Pd2NpSi2(100) surface (space group I4/mmm), 4.0 Å thick film | MS-B86bl (remark: not the ground state) | magnetization M 0.80 μB per atom
Zr2Bi2N (space group P-3m1) | r2SCAN meta-GGA | magnetization M 0.00 μB per atom
NbCaO3F (space group Pna2_1) | HSE06 hybrid DFT | magnetization M 0.00 μB per atom
Fe3Cu4Ga (space group P4/mmm) | HISS (remark: doubtful: the cell isn't fully relaxed) | magnetization M 1.18 μB per atom
AlGaSc2 (space group Amm2) | r2SCAN meta-GGA (remark: the magnetic order is undecided) | magnetization M 0.00 μB per atom
Fe2MoB4 (space group Immm), biaxially strained by +2% in the (001) plane | DFT (PBEsol) | magnetization M 0.19 μB per atom
Y5Si2Se2 (space group Cmce) | r2SCAN meta-GGA | magnetization M 0.21 μB per atom
CoTe (space group P63/mmc) | r²SCAN+rVV10 | magnetization M 0.00 μB per atom
Fe2ReAl (space group Fm-3m) | r2SCAN meta-GGA | magnetization M 0.00 μB per atom
MoCoKS3 (space group P2_1/m) | r2SCAN meta-GGA | magnetization M 0.00 μB per atom
Ga4MnY (space group Pmma) | r2SCAN meta-GGA | magnetization M 0.00 μB per atom
MnFeB (space group Cmcm) | r2SCAN meta-GGA | magnetization M 0.00 μB per atom
Fe2La3B2N3(100) surface (space group I4/mmm), 7.3 Å thick film | HSE06 hybrid DFT | magnetization M 0.45 μB per atom
VRhIr2 (space group Amm2) | r2SCAN meta-GGA | magnetization M 0.00 μB per atom
Fe4Mn4Si7 (space group I4/mmm) | r2SCAN meta-GGA | magnetization M 1.16 μB per atom
Hf2CrB2 (space group P4/mbm) | r2SCAN meta-GGA | magnetization M 0.00 μB per atom
Co4EuP3 (space group P4/mmm) | HSE06 hybrid DFT | magnetization M 0.86 μB per atom
Cu3CaSiGe3O12 (space group R-3) | r2SCAN meta-GGA | magnetization M 0.15 μB per atom
Pb2RuNaO6(001) surface (space group P2_1/c), 12.1 Å thick film | DFT (PBEsol) | magnetization M 0.10 μB per atom
TiTaFe2Ir2Al2 (space group P-4m2) | r2SCAN meta-GGA | magnetization M 0.00 μB per atom
UPtSe4 (space group P2/m) | r²SCAN+rVV10 | magnetization M 0.00 μB per atom
SmNa3Br6 (space group R3) | r²SCAN+rVV10 (remark: 4f moments left out) | magnetization M 0.00 μB per atom
Mn2GeS4 (space group I-42m) | TASK | magnetization M 0.00 μB per atom
In3Al3Ni2Co4 (space group I4/mmm) | DFT-LDA | magnetization M 0.11 μB per atom